Calculations on Nb1 Pd1 (Pmma, orthorhombic) (lattice fixed to that of VPd) with GGA-PBEsol yield a wavenumber of the lowest-lying optical phonon at the Brillouin zone centre (negative if imaginary) of 111.1 cm-1. Calculations on Pt3 Se8 (R-3, rhombohedral) with r²SCAN yield a wavenumber of the lowest-lying optical phonon at the Brillouin zone centre (negative if imaginary) of 38.32 cm-1.